Computed values

| Crystal | Space group | Method | Result |
|---|---|---|---|
| MgCdS2 | R-3m | r²SCAN | cell volume V (hexagonal axes) 291.1 Å³; number of formula units Z 3 |
| V3NbFe2 | P4/mmm | GGA-PBEsol | cell volume V (Z = 1) 76.50 Å³ |
| Zr3S5Se | P3m1 | r2SCAN+D3(BJ) | cell volume V (Z = 1) 206.4 Å³ |
| Rb3K2InBr6 | C2/m | r2SCAN+rVV10 | cell volume V 901.4 Å³; number of atoms in the cell 24 |
| ZrBe2 | P6/mmm | r2SCAN+rVV10 | cell volume V (3 atoms) 40.77 Å³ |
| La3SbO3 | C2/m | r²SCAN | cell volume V 622.2 Å³; number of atoms in the cell 28; volume per atom 22.22 Å³ |
| Cu2GaAl2 | P-3m1 | DFT-LDA | cell volume V 70.71 Å³; number of atoms in the cell 5; volume per atom 14.14 Å³ |
| LaBi2FeO6 | R3 | r²SCAN | cell volume V (hexagonal axes, 30 atoms) 448.7 Å³ |
| LaGa2 | P6/mmm | MACE-MPA-0 (machine-learned potential) | cell volume V (3 atoms) 72.54 Å³; volume per atom 24.18 Å³ |
| TlGaTeO6 | P-31c | r²SCAN | cell volume V (Z = 2) 216.2 Å³ |
| Ta2Ag | Fmmm | r²SCAN | cell volume V 212.5 Å³; number of formula units Z 4 |
| Mg3Pb4S3Se4 | R3m | SevenNet-0 (machine-learned potential) | cell volume V (hexagonal axes, 42 atoms) 1031 Å³; volume per atom 24.55 Å³ |